Simulation summary

| compound | symmetry | theory | result |
|---|---|---|---|
| ScZr4Zn | P4/mmm | r2SCAN | average Bader charge of Sc 1.00 e; average Bader charge of Zr 0.12 e; average Bader charge of Zn -1.21 e |
| Y2HfN3 | P-3m1 | r2SCAN | average Bader charge of Y 1.86 e; average Bader charge of Hf 2.22 e; average Bader charge of N -1.98 e |